Formula; Symmetry; System; Method; Remark; Result
SnCl4·2H2O; Pbcn, No. 60; -; r²SCAN+rVV10; -; "elastic tensor component C44 6.2 GPa; elastic tensor component C55 10.1 GPa; elastic tensor component C66 9.1 GPa"
ZnSnO3; P4/mbm, No. 127; -; rigid-ion Morse (force field); -; "elastic stiffness coefficient c44 28.60 GPa; Poisson's ratio (Voigt–Reuss–Hill average) 0.330; polycrystalline longitudinal elastic wave velocity vl 6.012 km s⁻¹; polycrystalline transverse sound velocity 3.031 km s⁻¹; ΘD (elastic) 442.5 K"
La3Ga2CrO9; P-3m1, No. 164; -; r²SCAN+U; -; "lanthanum 5d occupation number per atom 1.1; DOS-weighted average of E − E_VBM over occupied La 5d states -3.62 eV; lanthanum 4f occupation number per atom 0.2; DOS-weighted average of E − E_VBM over occupied La 4f states -2.67 eV; gallium 4s occupation number per atom 0.4; DOS-weighted average of E − E_VBM over occupied Ga 4s states -7.28 eV"
NaFeH3; P63/mmc, No. 194; spins up-down-up-down; r²SCAN+SOC; -; max. atomic spin moment ms 0.002 Bohr magnetons
VCoB; P-62m, No. 189; -; r²SCAN + spin-orbit coupling; -; "m_orb(V) for M ∥ c 0.002 Bohr magnetons; orbital contribution to the V magnetic moment with spins oriented along the a axis 0.002 Bohr magnetons; orbital contribution to the Co magnetic moment with spins oriented along the a axis 0.030 Bohr magnetons"
C10H10N2O; P-1, No. 2; -; r²SCAN+rVV10; -; "main component Vzz of the EFG tensor at O -13.6 ×10²¹ V/m²; oxygen electric field gradient (EFG) asymmetry parameter 0.43; unsigned quadrupole coupling constant (QCC) of O 8.44 MHz; highest pure quadrupole resonance frequency of oxygen 2.45 MHz"
Y2MgHfN; P4/mmm, No. 123; -; r2SCAN; -; ΔHf -0.75 eV/atom
Ga5P3Sb2; R3m, No. 160; -0.8% uniaxial strain along [11-20]; PBEsol; -; minimum optical phonon frequency ω_min at the Γ point (imaginary modes negative) 35.42 1/cm
monoclinic Ba2BiTaO6; -; antisite bismuth on the barium sublattice (Bi_{Ba}); r²SCAN with HSE06 band edges; "further charges may be stable; The perfect crystal gains by a distortion that a defect or a carrier set off in another calculation, so it is probably unstable at 0 K, and these numbers are for the undistorted form"; "trap level Et − Ev (+/3+) 0.44 eV; trap depth Ec − Et (+/3+) 3.09 eV; trap level Et − Ev (3−/+) 2.08 eV; trap depth Ec − Et (3−/+) 1.45 eV"
MgHfF6; Fm-3m, No. 225; -; r2SCAN; -; net magnetization 0.00 μB/atom
EuZrSe3; Pnma, No. 62; -; r2SCAN; -; "average Bader volume per Eu atom 20.5 Å³; average Bader volume per Zr atom 13.5 Å³; average Bader volume per Se atom 30.9 Å³"
tetragonal PtO; -; electrons; r²SCAN + spin-orbit coupling; The undoped crystal's own electrons and holes change the coefficient by 10 μV/K or more up to 10²⁰ per cm³ at 300 K, up to 10²¹ at 600 K and up to 10²¹ at 900 K, and the second set's often at heavier doping and lower temperature too. Those values, of which some even have their sign reversed, hang on the overlap, and on giving electrons and holes the same relaxation time. r2SCAN can close a real gap; "Seebeck coefficient α for a doping density of 1e+18/cm³ at 600 K 49 uV/K; Seebeck coefficient α for a doping density of 1e+19/cm³ at 600 K 47 uV/K; Seebeck coefficient α for a doping density of 1e+20/cm³ at 600 K 25 uV/K; Seebeck coefficient α for a doping density of 1e+21/cm³ at 600 K -94 uV/K"